Simulation summary

Formula  Symmetry  System  Theory  Result
lanthanum monoselenide/silicon (100) stack  -  -  r²SCAN  interface energy E_int 0.88 J/m2
ThCo  Cmcm  -  r²SCAN  E_form -0.2 eV per atom
FrCoAlF6  Imma  -  r2SCAN+U  electron effective mass mn* (density of states) 40 m0; effective density of states at the conduction band edge at 300 K 6.4e+21 per cm³; energy separation to the next conduction band of the same spin 0.94 eV; valence-band hole effective mass 32 m0; valence-band density-of-states effective mass 23 m0; effective density of states in the valence band at 300 K 2.8e+21 per cm³
La3Ru2Zn9  Immm  -  r²SCAN  interband part of Im ε(ω) at a photon energy of 3 eV 11; interband part of Im ε(ω) at a photon energy of 5 eV 6.2
Y4RhZn2Al  R-3m  -  r²SCAN  interband part of Im ε(ω) at a photon energy of 0.5 eV 68; interband part of Im ε(ω) at a photon energy of 0.75 eV 43; interband part of Im ε(ω) at a photon energy of 1 eV 27; interband part of Im ε(ω) at a photon energy of 1.25 eV 18; interband part of Im ε(ω) at a photon energy of 1.5 eV 18; interband part of Im ε(ω) at a photon energy of 2 eV 15
K2AgPdF6  Fm-3m  -  r²SCAN  plasma frequency 2.01 eV; √⟨v_F²⟩ 4.45 ×10⁵ m/s; figure of merit ρ0λ 57.6 ×10⁻¹⁶ Ω m²; degree of spin polarization of the current 100 %
CrAu5  Cmmm  -  r²SCAN  DOS(EF) 0.25 per eV per atom
MnF4  P4_2/mnm  -  r2SCAN+U+rVV10  distance to the convex hull 36 meV atom⁻¹; volumetric mass density 3.73 g/cc
Co3Cu2Pd2Ni  P-4m2  at the lattice parameters of Co3Pt2Pd2Ni  v2-sregTM  calculated band gap 0.0 eV
SnPb4SeTe4  C2/m  +1% uniaxial strain along [001]  HSE  calculated Eg^dir 0.820 eV; E_strain 0.434 meV atom⁻¹; uniaxial normal stress (compression negative) 0.433 GPa
RbK2NaMg6Sn2O12  C2/m  -  r2SCAN+rVV10  calculated band gap 4.0 eV
Cr2Se3  P-1  -  r²SCAN  product of resistivity and electron mean free path along the least favourable axis 212 ×10⁻¹⁶ Ω m²; degree of spin polarization of the current 100 %